## rhombohedral InSe(0001)/tetragonal LaOF(101) junction
r²SCAN+rVV10 results
work of interfacial separation: 0.38 J m⁻²
shortest interfacial contact distance: 3.36 angstrom
interface dipole: -0.12 eV

## P21/m V2O5(001) on I41/amd LuVO4(100)
r²SCAN+rVV10 results
work of interfacial separation: 0.503 J m⁻²
shortest interfacial contact distance: 2.45 angstrom
interface dipole: -0.576 eV

## Ce(111) on TiN(110) (rock salt structure)
r²SCAN+rVV10 results
work of separation (WoS): 3.43 J m⁻²
adhesion energy Wad (capped at twice the metal's surface energy): 2.87 J m⁻²
equilibrium contact angle: 0 °
equilibrium interface separation deq: 2.24 angstrom

## P-4m2 AlGaAs2(100) [zincblende (110)] on R-3m Bi2Te3(0001)
r²SCAN+rVV10 results
work of interfacial separation: 0.28 J m⁻²
shortest interfacial contact distance: 3.03 angstrom

## hexagonal Tm(10-10)/monoclinic NbSb2(20-1) junction
r²SCAN+rVV10 results
work of interfacial separation: 2.63 J m⁻²
shortest interfacial contact distance: 2.84 angstrom
contact potential difference Φ(film) − Φ(substrate): -1.23 eV

## P212121 GeF2(101) on P63/mmc MoTe2(0001)
r²SCAN+rVV10 results
work of interfacial separation: 0.203 J m⁻²
shortest interfacial contact distance: 3.37 angstrom
interface dipole: 0.0685 eV

## Co(0001)/BaO(110) stack
r²SCAN+rVV10 results
remark: this method failed a lab check: a work of adhesion's change between two substrates
work of separation (WoS): 1.24 J m⁻²
adhesion energy Wad (capped at twice the metal's surface energy): 1.24 J m⁻²
equilibrium contact angle: 121 °

## F-43m AlAs(110) on I4/mmm Ca4Sb2O(001)
r²SCAN+rVV10 results
work of interfacial separation: 0.429 J m⁻²
shortest interfacial contact distance: 2.82 angstrom
interface dipole: 0.954 eV